Calculated properties

r2SCAN run on ZrTiIr2As2 (#6) finished: formation energy = -1.0 eV/atom